DFT results

At the harmonic phonons in HSE06 (as a correction to r2SCAN's) level, orthorhombic O6 Pb1 Ta1 Tl1 Zr1 (Aem2) (element: Zr) shows a lowest HSE06 optical phonon frequency at Γ (negative if imaginary) of 19 cm^-1, a highest Γ-point phonon frequency without LO-TO splitting (HSE06) of 857 cm^-1, a wavenumber of the softest cell-doubling phonon with the HSE06 hybrid functional (negative when imaginary) of 20 cm^-1, a wavenumber of the largest imaginary mode at the HSE06 level (written as negative, 0 if absent) of 0 cm^-1, an upper limit of the phonon spectrum calculated with HSE06 of 857 cm^-1 and an average phonon frequency (HSE06) of 280 cm^-1.